Calculated properties

Calculations on Ce2NbWN6 in P21/c, #14 with r²SCAN yield a cell volume (Z = 2) of 248.4 Å³.